Computed values

r2SCAN+rVV10 gives Ba(OH)2·3H2O [Pnma] an energy above hull of 0.0 meV/atom, a cohesive energy of 3.93 eV/atom and a density of 3.02 g/cm³.